DFT results

* BaZnBO<sub>3</sub>F in P-6, No. 174, substitutional N impurity at the O site: r2SCAN with HSE06 band edges 0–0 transition energy for hole capture starting from charge state -1 2.77 eV, lattice relaxation energy for hole capture by the -1 charge state 1.17 eV, mean phonon energy of the q → q + 1 hole-capture transition with q = -1 67 meV, lower-bound estimate of the Huang–Rhys parameter S for hole trapping in charge state -1 17.4, ΔE<sub>b</sub> (classical, nonradiative hole capture, q = -1) 0.55 eV, luminescence band maximum for radiative capture of a hole by the defect with charge -1 1.60 eV